Calculated properties

r²SCAN gives Sr2ZnInSn2 (P63/mmc) a bulk modulus B_0 of 38 GPa.

r²SCAN gives LaSc2Fe9 (R-3m) an average Bader charge of La of 1.22 e, an average Bader charge of Sc of 1.44 e and an average Bader charge of Fe of -0.46 e.

r2SCAN+rVV10 predicts that a La2O2S(0001)/La2O2Se(0001) stack, lattice match 3 has a work of interfacial separation of 2.13 J/m^2, a d_min (film–substrate) of 2.40 Å and an interface dipole of -0.0527 eV.

PET-OMAD-S (machine-learned potential) gives In3AlP2Sb2 (Amm2) a volume of 28.3 Å³/atom.

HSE gives Ba2Sr2As2O (I4/mmm) a theoretical minimum direct band gap of 1.21 eV.

r²SCAN gives ScCoRhIn (F-43m) a density of 8.37 g cm⁻³, an atomization energy per atom of 4.69 eV per atom and a DOS at the Fermi level of 0.337 per eV per atom.

r²SCAN gives Ca3Zn4Ga2 (C2/m) an unscreened plasma frequency of 4.37 eV, an rms Fermi velocity ⟨v_F²⟩^(1/2) of 6.22 ×10⁵ m/s, a product of resistivity and mean free path of 17.6 ×10⁻¹⁶ Ω m², a ħω_p,min of 3.55 eV, a plasma frequency along the direction where it is highest of 5.02 eV and a ρλ along the most favorable axis of 14.5 ×10⁻¹⁶ Ω m².

the study of adsorption in HSE06+D4 (starting from r2SCAN+rVV10's structures) gives the (1 1 2) surface plane of CdZnSe2 (P-4m2) an adsorption energy E_ads of CO calculated using HSE06 with the D4 dispersion correction of -0.36 eV.